* Sr2CoAl2O7 (P-421m): r2SCAN net magnetic moment μ 0.00 μB/atom